Simulation summary

DFT (r2SCAN) predicts that Al₆LaSc [P-6m2] has a mean interband ε2 from 800 to 2500 nm of 39.
DFT (r2SCAN) gives Pb₂PtRb [Cmcm] a mean interband ε2 from 800 to 2500 nm of 19.
DFT (r2SCAN) predicts that Mg2Pt3Si5 [Cmc21] has a mean interband ε2 from 800 to 2500 nm of 36.
DFT (r2SCAN) gives BiPd₂Zr₂ [P4/mbm] a mean interband ε2 from 800 to 2500 nm of 39.
DFT (r2SCAN) gives Ge₂HfSb₂Ti [P4mm] a mean interband ε2 from 800 to 2500 nm of 17.
DFT (r2SCAN) predicts that RhZn₁₅ [P-6m2] has a mean interband ε2 from 800 to 2500 nm of 48.
DFT (r2SCAN) gives La3Ni2Rh2Ge4 [Immm] a mean interband ε2 from 800 to 2500 nm of 32.
DFT (r2SCAN) predicts that CoRh₂Ta [P4/mmm] has a mean interband ε2 from 800 to 2500 nm of 22.
DFT (r2SCAN) predicts that ScIr2Si2 [I4/mmm] has a mean interband ε2 from 800 to 2500 nm of 24.
DFT (r2SCAN) gives Ir2B3 [P63/mmc] a mean interband ε2 from 800 to 2500 nm of 38.
DFT (r2SCAN) predicts that AuGa₃Ge₄Sr₂ [P-4m2] has a mean interband ε2 from 800 to 2500 nm of 23.